DFT results

With r2SCAN+rVV10, we obtain for NdIn2Bi (space group P4/mmm) a cell volume V (Z = 2) of 219.0 Å³ and a volume per atom of 27.38 Å³.